Calculations on Ru2Nd4O9 (P-4, #81) with r2SCAN meta-GGA (remark: 4f moments left out) yield a magnetic moment per formula unit of 0.00 μB.